DFT results

formula, space group, functional, remark, result
rhombohedral PbFe(BO₃)₂, R3̄, r2SCAN+U, -, elastic constant C15 -11.6 GPa
Ge7Si25, P1, r2SCAN, -, elastic constant C45 13.4 GPa; elastic constant C46 0.0 GPa; elastic constant C56 0.0 GPa
orthorhombic Zr-Pt-In-Al compound Zr₃Pt₃In₂Al, Amm2, r2SCAN, -, elastic constant C11 190 GPa; elastic constant C12 110 GPa; elastic constant C13 127 GPa; elastic constant C22 254 GPa; elastic constant C23 98.7 GPa; elastic constant C33 248 GPa
cubic Y-Fe-Ga compound Y₄FeGa₁₂, Im3̄m, r2SCAN, -, elastic constant C11 158 GPa; elastic constant C12 44.8 GPa; elastic constant C44 52.8 GPa
Hf2Cu2GeSiAs2, P-4m2, r2SCAN, -, elastic constant C11 255 GPa; elastic constant C12 81.5 GPa; elastic constant C13 87.3 GPa; elastic constant C33 185 GPa; elastic constant C44 75.1 GPa; elastic constant C66 100 GPa
rhombohedral Y₄Ge₃S₁₂, R3c, r2SCAN, -, elastic constant C11 69.4 GPa; elastic constant C12 51.5 GPa; elastic constant C13 41.2 GPa; elastic constant C33 108 GPa; elastic constant C44 24.3 GPa; elastic constant C14 4.9 GPa
orthorhombic Co-Ga compound Co₃Ga, Pmmn, r2SCAN, -, elastic constant C44 31.9 GPa; elastic constant C55 63.5 GPa; elastic constant C66 45.4 GPa
hexagonal Zr-Ta-Ga compound Zr₃Ta₂Ga₃, P6₃/mcm, r2SCAN, -, elastic constant C11 275 GPa; elastic constant C12 106 GPa; elastic constant C13 59.4 GPa; elastic constant C33 305 GPa; elastic constant C44 84.4 GPa
monoclinic scandium palladium germanide Sc₂Pd₂Ge, C2/c, r2SCAN, -, elastic constant C44 41.6 GPa; elastic constant C55 39.0 GPa; elastic constant C66 63.7 GPa; elastic constant C15 -23.3 GPa; elastic constant C25 1.4 GPa; elastic constant C35 10.7 GPa
RbAgCu2Cl4, I222, r2SCAN+rVV10, -, elastic constant C11 34.0 GPa; elastic constant C12 17.9 GPa; elastic constant C13 14.3 GPa; elastic constant C22 27.7 GPa; elastic constant C23 10.4 GPa; elastic constant C33 22.5 GPa
monoclinic Ca-Mg-Au-In compound Ca₂MgAu₂In₃, Cm, r2SCAN, -, elastic constant C46 1.6 GPa
tetragonal Ti-Mo-Ru compound Ti₂Mo₂Ru, I4/mmm, r2SCAN, -, elastic constant C11 425 GPa; elastic constant C12 104 GPa; elastic constant C13 124 GPa; elastic constant C33 388 GPa; elastic constant C44 88.0 GPa; elastic constant C66 88.2 GPa
monoclinic MnW(PO₄)₂, P2₁/m, r2SCAN+U, -, elastic constant C46 6.1 GPa
monoclinic Ca-Mg-Ag compound Ca₃MgAg, P2₁/m, r2SCAN, -, elastic constant C11 28.8 GPa; elastic constant C12 27.0 GPa; elastic constant C13 16.7 GPa; elastic constant C22 35.6 GPa; elastic constant C23 21.4 GPa; elastic constant C33 40.7 GPa
tetragonal dysprosium platinum silicide DyPt₂Si₂, I4/mmm, r2SCAN, elastically unstable, elastic constant C11 224 GPa; elastic constant C12 77.1 GPa; elastic constant C13 151 GPa; elastic constant C33 269 GPa; elastic constant C44 73.4 GPa; elastic constant C66 -14.3 GPa
orthorhombic vanadium manganese silicide V₂MnSi₆, C222, r2SCAN, -, elastic constant C11 401 GPa; elastic constant C12 56.8 GPa; elastic constant C13 76.3 GPa; elastic constant C22 375 GPa; elastic constant C23 89.6 GPa; elastic constant C33 425 GPa
perovskite sodium zinc fluoride, -, r2SCAN, -, elastic constant C11 143 GPa; elastic constant C12 54.1 GPa; elastic constant C13 63.3 GPa; elastic constant C22 130 GPa; elastic constant C23 48.0 GPa; elastic constant C33 113 GPa
cubic calcium scandate, Fd3̄m, r2SCAN, -, elastic constant C11 183 GPa; elastic constant C12 126 GPa; elastic constant C44 77.2 GPa
tetragonal lanthanum palladium platinum germanide La₂Pd₃PtGe₄, P4̄m2, r2SCAN, -, elastic constant C11 181 GPa; elastic constant C12 64.4 GPa; elastic constant C13 109 GPa; elastic constant C33 164 GPa; elastic constant C44 49.1 GPa; elastic constant C66 20.7 GPa
triclinic Ni-Pt compound Ni₃Pt₂, P1̄, r2SCAN, -, elastic constant C44 107 GPa; elastic constant C55 87.6 GPa; elastic constant C66 85.7 GPa; elastic constant C14 11.3 GPa; elastic constant C15 -9.7 GPa; elastic constant C16 25.2 GPa
cubic Ti-Rh-Pt-Zn compound TiRhPtZn, F4̄3m, r2SCAN, elastically unstable, elastic constant C11 87.7 GPa; elastic constant C12 269 GPa; elastic constant C44 95.4 GPa
tetragonal Ta-Ru-Zn compound TaRu₂Zn, P4/mmm, r2SCAN, -, elastic constant C11 399 GPa; elastic constant C12 177 GPa; elastic constant C13 166 GPa; elastic constant C33 354 GPa; elastic constant C44 92.4 GPa; elastic constant C66 134 GPa
orthorhombic strontium lanthanum indium selenide Sr₂LaInSe₅, Cmc2₁, r2SCAN+rVV10, -, elastic constant C44 22.0 GPa; elastic constant C55 32.6 GPa; elastic constant C66 24.0 GPa
tetragonal Sr-Mg compound SrMg₁₂, I4/mmm, r2SCAN, -, elastic constant C11 80.1 GPa; elastic constant C12 8.5 GPa; elastic constant C13 19.6 GPa; elastic constant C33 64.6 GPa; elastic constant C44 23.2 GPa; elastic constant C66 20.9 GPa